## Cl6CuFeRb2 (space group Fm-3m, No. 225)
HSE results
sizes of the largest moments within atomic spheres (Fe): 4.05 μB

## AgF8Ni2Zn (space group C2/m, No. 12)
HSE results
sizes of the largest moments within atomic spheres (Ni): 1.74 μB
sizes of the largest moments within atomic spheres (Ag): 0.63 μB

## F12Fr4Hg3Na (space group Im-3m, No. 229)
HSE results
sizes of the largest moments within atomic spheres (Hg): 0.11 μB

## CoO6RuYb2 (space group P-1, No. 2)
HSE results
sizes of the largest moments within atomic spheres (Co): 2.56 μB
sizes of the largest moments within atomic spheres (Ru): 1.14 μB
sizes of the largest moments within atomic spheres (Yb): 0.98 μB

## AgLi2O12P4 (space group P-1, No. 2)
HSE results
sizes of the largest moments within atomic spheres (Ag): 0.56 μB

## Ag2ScO4 (space group C2/c)
HSE results
sizes of the largest moments within atomic spheres (Ag): 0.44 μB
sizes of the largest moments within atomic spheres (O): 0.15 μB

## aubertite (CuAl(SO4)2Cl·14H2O)
HSE results
sizes of the largest moments within atomic spheres (Cu): 0.81 μB

## Cl5HgMnNa (space group C2/c, No. 15)
HSE results
sizes of the largest moments within atomic spheres (Mn): 4.33 μB

## Cl6LiRb2U (space group Fm-3m, No. 225)
HSE results
sizes of the largest moments within atomic spheres (U): 2.70 μB

## MnO6PbTe (space group P312, No. 149)
HSE results
sizes of the largest moments within atomic spheres (Mn): 2.65 μB

## CaMo2O4 (space group Cm)
HSE results
sizes of the largest moments within atomic spheres (Mo): 1.69 μB

## F12HfNa6 (space group P-1, No. 2)
HSE results
sizes of the largest moments within atomic spheres (F): 0.48 μB